According to Boltzmann equation in r2SCAN, with In's mass set to 69.7, CuAu-type In0.5Ga0.5As (temperature: 300, mass of: In, mass: 69.7) has a share of κ_lat due to interband phonon tunnelling at 300 K (r2SCAN, Boltzmann equation, mass substitution on one element) of 0.23 %, a four-phonon scattering fraction for heat-carrying modes at 300 K from the Boltzmann transport equation with r2SCAN and an altered atomic mass for one element of 12.2 %, a κ-weighted median phonon MFP at 300 K with mass substitution on one element (Boltzmann transport, r2SCAN meta-GGA) of 198.7 nm, a lattice thermal conductivity along the a axis at 300 K from the Boltzmann transport equation in r2SCAN with the atomic mass of one element changed of 27.21 W/(m K), a r2SCAN lattice thermal conductivity κ_lat in the b direction at 300 K from the Boltzmann transport equation with one element's mass altered of 27.21 W/(m K) and a r²SCAN Boltzmann transport lattice thermal conductivity κ_lat along c at 300 K with an artificial mass for one element of 24.54 W/(m K).
According to Boltzmann equation in r2SCAN, with Ge's mass set to 118.7, Cu2CdGeSeS3 (Cm) (temperature: 300, mass of: Ge, mass: 118.7) has a share of κ_lat due to interband phonon tunnelling at 300 K (r2SCAN, Boltzmann equation, mass substitution on one element) of 2.27 %, a four-phonon scattering fraction for heat-carrying modes at 300 K from the Boltzmann transport equation with r2SCAN and an altered atomic mass for one element of 16.0 %, a κ-weighted median phonon MFP at 300 K with mass substitution on one element (Boltzmann transport, r2SCAN meta-GGA) of 143.3 nm, a lattice thermal conductivity along the a axis at 300 K from the Boltzmann transport equation in r2SCAN with the atomic mass of one element changed of 5.23 W/(m K), a r2SCAN lattice thermal conductivity κ_lat in the b direction at 300 K from the Boltzmann transport equation with one element's mass altered of 4.74 W/(m K) and a r²SCAN Boltzmann transport lattice thermal conductivity κ_lat along c at 300 K with an artificial mass for one element of 4.60 W/(m K).
At the Boltzmann equation in r2SCAN+rVV10, with Cd's mass set to 24.3 level, Mg2CdCl6 (P-31m) (temperature: 300, mass of: Cd, mass: 24.3) shows a share of κ_lat due to interband phonon tunnelling at 300 K (r2SCAN, Boltzmann equation, mass substitution on one element) of 6.81 %, a four-phonon scattering fraction for heat-carrying modes at 300 K from the Boltzmann transport equation with r2SCAN and an altered atomic mass for one element of 9.1 %, a κ-weighted median phonon MFP at 300 K with mass substitution on one element (Boltzmann transport, r2SCAN meta-GGA) of 17.4 nm, a lattice thermal conductivity along the a axis at 300 K from the Boltzmann transport equation in r2SCAN with the atomic mass of one element changed of 6.38 W/(m K), a r2SCAN lattice thermal conductivity κ_lat in the b direction at 300 K from the Boltzmann transport equation with one element's mass altered of 6.38 W/(m K) and a r²SCAN Boltzmann transport lattice thermal conductivity κ_lat along c at 300 K with an artificial mass for one element of 1.21 W/(m K).
At the Boltzmann equation in r2SCAN, with Po's mass set to 127.6 level, rock-salt SrPo (temperature: 300, mass of: Po, mass: 127.6) shows a share of κ_lat due to interband phonon tunnelling at 300 K (r2SCAN, Boltzmann equation, mass substitution on one element) of 1.00 %, a four-phonon scattering fraction for heat-carrying modes at 300 K from the Boltzmann transport equation with r2SCAN and an altered atomic mass for one element of 18.0 %, a κ-weighted median phonon MFP at 300 K with mass substitution on one element (Boltzmann transport, r2SCAN meta-GGA) of 28.5 nm, a lattice thermal conductivity along the a axis at 300 K from the Boltzmann transport equation in r2SCAN with the atomic mass of one element changed of 8.26 W/(m K), a r2SCAN lattice thermal conductivity κ_lat in the b direction at 300 K from the Boltzmann transport equation with one element's mass altered of 8.26 W/(m K) and a r²SCAN Boltzmann transport lattice thermal conductivity κ_lat along c at 300 K with an artificial mass for one element of 8.26 W/(m K).